DFT results

With GGA-PBEsol, we obtain for Ba2Au2Sn in Immm, no. 71 ((100) biaxial strain, ε = +3%) (remark: doubtful) an energy difference ΔE with respect to the unstrained lattice of 9.828 meV per atom.
Calculations on ScZrIn6 in P4/mmm, no. 123 with r2SCAN meta-GGA yield a worst-axis ρ_0λ of 18.5 ×10⁻¹⁶ Ω m².
Calculations on Ti2SnC MAX phase in P63/mmc with r2SCAN meta-GGA yield an imaginary part of the interband dielectric function at 3 eV of 14 and an imaginary part of the interband dielectric function at 5 eV of 12.
Calculations on PuCoGeH2 in Cmcm, no. 63 with r2SCAN meta-GGA yield a Pu atomic magnetic moment μ(Pu) of 4.23 μ_B, a Co atomic magnetic moment μ(Co) of 0.92 μ_B and a Ge atomic magnetic moment μ(Ge) of -0.10 μ_B.
Calculations on AlB2-type ZrB2 (temperature: 300 K) with r2SCAN meta-GGA yield an ω at 50% κ_ph accumulation of 141 cm^-1 and an ω at 90% κ_ph accumulation of 233 cm^-1.
Calculations on Fm-3m Au(111) on F-43m BeS(100), fit 2 with r2SCAN+rVV10 with HSE06 band edges (remark: this method failed a lab check: a barrier's change between two metals on one substrate) yield an electron injection barrier of 2.67 eV and a hole injection barrier of 1.40 eV.
Calculations on Ba4PSe2Cl in P2/m with r2SCAN+rVV10 yield a VB1–VB2 splitting of 0.10 eV.
With r2SCAN+rVV10, we obtain for Fm-3m Pt(100) on P4/nmm NdSF(001) a shortest film–substrate distance of 2.39 Å and an interfacial dipole of 0.95 eV.
Calculations on Co2P2O7 in P21/c, no. 14 with r2SCAN+U yield a theoretical direct band gap of 3.77 eV.
Calculations on ScRu2Sn in Fm-3m, no. 225 with r2SCAN+rVV10 yield a cell volume per atom of 16.1 A^3/atom.
Calculations on PtSeS in P3m1, no. 156 with r2SCAN+rVV10 and r2SCAN yield an average ion-clamped dielectric constant of 18.82.
With r2SCAN meta-GGA, we obtain for the (112) facet of GdNbO4 in I41/a, no. 88 (outermost layer O, subsurface 2 O, from the bulk band edges) a VBM depth below vacuum of 7.64 eV.
With r2SCAN meta-GGA, we obtain for Y3Cu9Zn2 in Immm a Cu–Cu nearest-neighbor distance of 2.43 Å, a minimum copper–zinc bond distance d_min of 2.47 Å and a minimum yttrium–copper bond distance d_min of 2.89 Å.
With r2SCAN+rVV10, we obtain for CsPaH2Cl8 in P-1, no. 2 an elastic tensor component C24 of 0.7 GPa, an elastic tensor component C25 of -2.1 GPa, an elastic tensor component C26 of 0.1 GPa, an elastic tensor component C34 of -0.7 GPa, an elastic tensor component C35 of 3.1 GPa and an elastic tensor component C36 of 1.6 GPa.
Calculations on electron carriers in Sn7GeO16 in Immm, no. 71 with r2SCAN + SOC yield a peak relaxation-time-normalized power factor at 300 K of 1.9 ×10¹⁰ W/(m K² s), a peak relaxation-time-normalized power factor at 600 K of 5.4 ×10¹⁰ W/(m K² s) and a peak relaxation-time-normalized power factor at 900 K of 9.7 ×10¹⁰ W/(m K² s).
With HSE06 hybrid DFT, we obtain for Mg2InMoO6 in P1, no. 1 a theoretical band gap of 1.65 eV.
With GGA-PBEsol, we obtain for indium at the zinc position (next to 3 Se and 1 Te) in Zn3Se2Te in C222, no. 21 (1 of 12 replaced) a ΔE_sub of 1.22 eV.
With r2SCAN meta-GGA, we obtain for Y2Pt3Al5 in Cmc21 (remark: metallic, and in good metals electrons carry most of the heat) a K/G of 2.45, a speed of longitudinal sound waves of 4.79 km/s, a speed of sound (transverse waves) of 2.46 km/s, an average elastic wave velocity v_m of 2.76 km/s, a θ_D of 313 K and a minimum lattice thermal conductivity κ_min of 0.79 W/m·K.
Calculations on Rb4H4Te2O10·10H2O in P-1, no. 2 with r2SCAN meta-GGA yield a K/G of 2.66, a speed of longitudinal sound waves of 3.82 km/s, a speed of sound (transverse waves) of 1.91 km/s, an average elastic wave velocity v_m of 2.14 km/s, a θ_D of 291 K and a minimum lattice thermal conductivity κ_min of 0.88 W/m·K.
Calculations on ZrTi6Mo2 in P-3m1, no. 164 with r2SCAN meta-GGA yield a theoretical band gap of 0.00 eV.
Calculations on La2InSe in Cmcm, no. 63 with r2SCAN+rVV10 yield a heat of formation of -1.43 eV/atom.
Calculations on phosphorus at the sulfur position in CH4S6 in R3, no. 146 with the study of a defect (r2SCAN+rVV10, against HSE06's band edges) yield a defect formation energy at mid-gap under the most favorable growth conditions of 1.45 eV.
Calculations on Sc4GaGeN in Cmcm, no. 63 with r2SCAN meta-GGA yield a magnitude of C_Q(Ge) of 20.4 MHz, a max. NQR freq. (Ge) of 3.40 MHz, a principal EFG component V_zz at the N site of 3.01 ×10²¹ V/m², a N quadrupolar asymmetry parameter η_Q of 0.00, a magnitude of C_Q(N) of 1.49 MHz and a max. NQR freq. (N) of 1.12 MHz.
With r2SCAN with HSE06 band edges, we obtain for the tin vacancy in ilmenite ZnSnO3 (remark: further charges may be stable) an emission linewidth at 300 K for hole capture by the 0 charge state of 0.52 eV.
With r2SCAN+DMFT at 600 K with a fixed double counting, paramagnetic, we obtain for Mn2Se3 in C2/m, no. 12 (double counting: fixed, kelvin: 600) an energy gap from paramagnetic DMFT of 0.0 eV, a maximum single-axis long-lived local moment of the paramagnetic phase from DMFT of 4.13 μ_B and a highest DMFT-calculated instantaneous local moment along the quantization axis of 4.24 μ_B.
Calculations on Mg3CdS4 in Pm-3m, no. 221 with r2SCAN+rVV10 yield a calculated density of 3.57 g cm⁻³ and a cohesive energy (E_coh) of 3.81 eV/atom.
Calculations on CrFe2Ni9 in P4/mmm with r2SCAN meta-GGA yield a hyperbolic spectral bandwidth Δ(ħω) of 0.00 eV and a mean ε2 over 800–2500 nm (interband only, no Drude term) of 51.
With r2SCAN meta-GGA, we obtain for the O 1s core level of Sr2SnO4 in Cmce, no. 64 (reference: IrO2, in space group 136) a VBM-referenced binding energy (BE) of 527.75 eV, a core-level binding energy shift of -2.25 eV, a core-level shift excluding final-state screening of -3.91 eV and a final-state relaxation component of ΔBE of 1.66 eV.
Calculations on Al(SeO4)F in C2/c, no. 15 (temperature: 300 K) with r2SCAN meta-GGA yield an ω at 50% κ_ph accumulation of 90 cm^-1 and an ω at 90% κ_ph accumulation of 323 cm^-1.
Calculations on Zn2CoWO6 in R3, no. 146 (temperature: 300 K) with r2SCAN+U yield a lattice thermal conductivity of 2.3 W/m·K, a phonon thermal conductivity of the isotopically pure crystal of 2.3 W/m·K, a lattice thermal conductivity at a grain size of 100 nm of 1.9 W/m·K, a lattice component of thermal diffusivity of 0.75 mm²/s, a volumetric heat capacity at constant volume of 3.01 MJ/(m³ K) and an anharmonic phonon linewidth as a percentage of phonon frequency (weighted by heat capacity) of 5.2.
Calculations on a rhombohedral Pt3Te4(0001)/tetragonal Ba3SiO5(112) stack with r2SCAN+rVV10 (remark: this method failed a lab check: work of separation) yield a work per unit area to separate the interface into two free surfaces of 0.37 J/m^2.
Calculations on a tetragonal Cs2HgO2(001)/cubic PbS(100) stack with r2SCAN+rVV10 yield a work per unit area to separate the interface into two free surfaces of 0.313 J/m^2, a shortest film–substrate distance of 3.52 Å and an interfacial dipole of -0.955 eV.